Computed values

Task: estimate the WC result for K2TiH6 [P-62m].
Answer: incompressibility 41 GPa

Q: What does r²SCAN give for Y10NiCd3 [P63/mmc]?
A: The incompressibility is 53 GPa.

Task: estimate the optB88-vdW result for copper(I) dicyanamide [Cmcm].
Answer: incompressibility 21 GPa

Q: What does EAM (force field) give for TaWMo2 [P4/mmm]?
A: The incompressibility is 259 GPa.

Q: What does r²SCAN give for Sc2Co2Ge [C2/c]?
A: The incompressibility is 116 GPa.

Task: estimate the r²SCAN result for La2Tl [P-6m2].
Answer: incompressibility 43 GPa

Task: estimate the r²SCAN result for YbCl2 [Pbca].
Answer: incompressibility 37 GPa

Q: What does PET-OMAD-S (machine-learned potential) give for Pb5S2Se3 [I4/mmm]?
A: The incompressibility is 49 GPa.

Q: What does r2SCAN+rVV10 give for CaPdBi [Pnma]?
A: The incompressibility is 69 GPa.

Q: What does r²SCAN give for Ir3Sn2Ge [P-62m]?
A: The incompressibility is 182 GPa.

Task: estimate the r2SCAN+rVV10 result for TiOS [I4/m].
Answer: incompressibility 96 GPa

Task: estimate the r2SCAN+rVV10 result for LaY4Te5 [Immm].
Answer: incompressibility 67 GPa

Task: estimate the r²SCAN result for K2PdS2 [Immm].
Answer: incompressibility 38 GPa

Task: estimate the PET-OMAD-S (machine-learned potential) result for InGaB2N4 [I-42m].
Answer: incompressibility 232 GPa

Q: What does r²SCAN give for Ca2TiSnSi2O10 [P-1]?
A: The incompressibility is 128 GPa.

Q: What does r²SCAN give for YSbO4 [I41/amd]?
A: The incompressibility is 134 GPa.

Q: What does r²SCAN give for RbLi6(BO3)2F [Pnma]?
A: The incompressibility is 56 GPa.

Q: What does r²SCAN give for rooseveltite (bismuth(III) arsenate)?
A: The incompressibility is 87 GPa.

Task: estimate the r²SCAN result for NbZn6 [Fm-3m].
Answer: incompressibility 92 GPa

Q: What does r²SCAN give for Y3Mg3PtAl2 [P-62m]?
A: The incompressibility is 68 GPa.

Task: estimate the r2SCAN+rVV10 result for Cs2GeBr2Cl4 [I4/mmm].
Answer: incompressibility 16 GPa

Q: What does r²SCAN give for TiRh4In3 [I4/mmm]?
A: The incompressibility is 181 GPa.

Task: estimate the PBEsol result for NbZr2TiN4 [Pmm2].
Answer: incompressibility 287 GPa

Q: What does r²SCAN give for ThAu2In [Fm-3m]?
A: The incompressibility is 111 GPa.

Task: estimate the revPBE+D3, under hydrostatic pressure result for scheelite-type barium tungsten oxide [I41/a].
Answer: incompressibility 56 GPa
In the lab, BaWO4 (I41/a) shows a bulk modulus of 57 GPa.

Task: estimate the PET-OMat-S (machine-learned potential) result for WPt2Cd [P4/mmm].
Answer: incompressibility 176 GPa

Q: What does r2SCAN+U give for NiSiO3 [C2/c]?
A: The incompressibility is 125 GPa.

Q: What does vdW-DF-cx give for cubic molybdenum monocarbide [Fm-3m]?
A: The incompressibility is 352 GPa.

Q: What does r²SCAN give for Sr5Si2N6 [C2/m]?
A: The incompressibility is 86 GPa.

Task: estimate the PET-OMat-S (machine-learned potential) result for barium hydride chloride [P4/nmm].
Answer: incompressibility 32 GPa

Task: estimate the r2SCAN+rVV10 result for CaMgP2Se6 [R3].
Answer: incompressibility 25 GPa

Q: What does r²SCAN give for FeHfTe [F-43m]?
A: The incompressibility is 155 GPa.